Calculated properties

Calculations on In2TaO5 (C2/c, no. 15) with r²SCAN yield an energy of formation of -2.26 eV/atom. With TM, we obtain for SrAl2P2 (P63/mmc, no. 194) an energy of formation of -0.68 eV/atom. With r²SCAN, we obtain for Y3Ni4Ga4 (I-43m) an energy of formation of -0.59 eV/atom. With vdW-DF3-opt2, we obtain for PtHg2 (P4/mmm, no. 123) an energy of formation of -0.03 eV/atom. Experiment gives PtHg2 (P4/mmm) a formation enthalpy of -5.5 kcal/mol. With rVV10, we obtain for a sheet of GaSF (P3m1) (1 layer) an energy of formation of -1.41 eV/atom. Calculations on Cr3Rh (Pm-3n, no. 223) with r²SCAN yield an energy of formation of 0.07 eV/atom. Calculations on Cs3Ac3PuS8 (R-3m) with r2SCAN+rVV10 yield an energy of formation of -2.09 eV/atom. With LDA, we obtain for Hf2SnSb3 (P-4m2, no. 115) an energy of formation of -0.41 eV/atom. With r²SCAN, we obtain for NaSc2Ti6Mo2N11 (R-3m, no. 166) an energy of formation of -1.63 eV/atom. Calculations on Mg8Ir2Bi3 (Cmmm) with r²SCAN yield an energy of formation of -0.22 eV/atom. Calculations on C5H4Br2CuN (P21/c, no. 14) with r2SCAN+rVV10 yield an energy of formation of -0.04 eV/atom. Calculations on TiCuZn6 (P4/mmm, no. 123) with r²SCAN yield an energy of formation of -0.13 eV/atom. Calculations on AlRu2B2 (P4/mbm, no. 127) with HSE yield an energy of formation of -0.45 eV/atom. Calculations on Al2CrF9 (P-3m1, no. 164) with r2SCAN+U yield an energy of formation of -3.58 eV/atom. Calculations on BiSb2Te3 (P-3m1, no. 164) with r2SCAN+rVV10 yield an energy of formation of -0.16 eV/atom. With r²SCAN, we obtain for Ca2ZnIrO6 (C2/m) an energy of formation of -1.99 eV/atom. With HSE, we obtain for AgCu7 (Fm-3m, no. 225) (remark: doubtful: it includes the strain energy of another functional's geometry) an energy of formation of 0.06 eV/atom. With SevenNet-0 (machine-learned potential), we obtain for Cd2TaN3 (C2/m, no. 12) an energy of formation of -0.17 eV/atom. Calculations on K4(Se2)(SeH)2 (C2/m, no. 12) with r2SCAN+rVV10 yield an energy of formation of -0.90 eV/atom. Calculations on Sc2TeS2 (Fddd) with r²SCAN yield an energy of formation of -1.91 eV/atom. Calculations on Na2Zn2GeSn (P-6m2) with r²SCAN yield an energy of formation of -0.08 eV/atom. With r²SCAN, we obtain for Mg4Pd (I41/a) an energy of formation of -0.27 eV/atom. With MS0, we obtain for In2Ga2N3As (R3m, no. 160) an energy of formation of -0.03 eV/atom. Calculations on ordered In0.75Al0.25P (R-3m, no. 166) with rVV10 (remark: doubtful: it includes the strain energy of another functional's geometry) yield an energy of formation of -0.02 eV/atom.